{"formula": "Rb2NpI4Cl2", "sg": "C2/m", "xc": "r2SCAN+rVV10", "magnetic moment [Bohr magnetons per atom]": 0.00}
{"formula": "NbInSeS", "sg": "No. 156", "xc": "r²SCAN", "occupation n_5s per In atom": 1.3, "In 5s-band center vs. EF (occupied states) [eV]": -4.63, "occupation n_5p per In atom": 1.6, "occupation n_4d per Nb atom": 4.2, "Nb 4d-band center vs. EF (occupied states) [eV]": -2.84, "occupation n_4p per Se atom": 4.3}
{"formula": "germanium (Ge)", "sg": "No. 227", "case": "diffusion of interstitial As, diamond-cubic, neutral charge state, unpaired electrons: 1", "xc": "r²SCAN", "three-dimensional migration energy [eV]": 0.09}
{"formula": "C10H12N8O4", "sg": "C2/c", "xc": "r2SCAN+rVV10", "average Bader charge of C [e]": 0.95, "average Bader charge of H [e]": 0.50, "average Bader charge of O [e]": -1.22, "average Bader charge of N [e]": -1.33}
{"formula": "V5In", "sg": "Cmmm", "xc": "r²SCAN", "maximum sphere-projected spin moment [Bohr magnetons]": 1.66}
{"formula": "delafossite copper(I) gallium oxide", "sg": "No. 166", "case": "at 5 GPa", "xc": "GGA-PBEsol", "min. optical phonon freq. at Γ (imag. as negative) [cm^-1]": 129.3, "mean electronic dielectric constant ε∞": 6.100, "mean long-wavelength refractive index": 2.470, "optical anisotropy Δn (ne − no)": -0.325}
{"formula": "Sn2Se3", "sg": "P-3m1", "case": "sheet, 2 layers", "xc": "rVV10", "cleaving energy [J m⁻²]": 0.47}
{"formula": "SrOs2O6", "sg": "P-31m", "case": "+0.5% biaxial strain in the (0001) plane", "xc": "LDA", "min. optical phonon freq. at Γ (imag. as negative) [cm^-1]": 97.72}
{"formula": "Cs2MgTe2 (cesium magnesium telluride)", "sg": "No. 115", "xc": "HSE06", "calculated band gap [eV]": 2.00}
{"formula": "rock-salt KI (100)/tetragonal SnO (001)", "xc": "r2SCAN+rVV10 with HSE06 band edges", "VBO (KI − SnO) [eV]": -1.65, "CBO (KI − SnO) [eV]": 2.82}
{"formula": "In2ZnGeAs4", "sg": "No. 121", "xc": "r2SCAN+rVV10", "formation energy per atom [eV per atom]": -0.26}
{"formula": "Ag9AlS6", "sg": "P1", "xc": "r²SCAN", "C45 [GPa]": -2.9, "C46 [GPa]": 1.4, "C56 [GPa]": -1.5}
{"formula": "Tl3La2PuTe6", "sg": "C2/m", "xc": "r2SCAN+rVV10", "centre of gravity of the occupied Te 5p states with respect to the top of the valence band [eV]": -2.01}
{"formula": "V-Ta compound V4Ta", "sg": "No. 166", "xc": "GGA-PBEsol", "min. optical phonon freq. at Γ (imag. as negative) [cm^-1]": 152.0, "phonon contribution to the basal-plane electrical resistivity at 300 K [μΩ-cm]": 38.09, "c-axis electron-phonon resistivity at 300 K [μΩ-cm]": 36.51, "dimensionless electron–phonon coupling λel-ph": 1.281, "electron mean free path at 300 K [nm]": 1.563}
{"formula": "K2Pd(SO4)2", "sg": "P-1", "xc": "HSE06", "calculated band gap [eV]": 3.71}
{"formula": "Bi2OS2", "sg": "No. 129", "case": "Pb dopant on a Bi site, on the 2c site with fractional coordinates (0.25, 0.25, 0.63)", "xc": "r2SCAN+rVV10 with HSE06 band edges", "remark": "further charges may be stable", "number of unpaired electrons (q = 0)": 1, "number of unpaired electrons (q = -1)": 0.00}